Simulation summary

We ran DFT-r2SCAN on Ca$_{2}$AuO$_{2}$Cl (R$\bar{3}$m, rhombohedral) and found that its net magnetisation per formula unit is 0.00 Bohr magnetons.

When Ca$_{6}$Pd$_{5}$ (C2/m, monoclinic) is calculated with DFT-r2SCAN, the total spin moment is 0.00 μB/formula unit.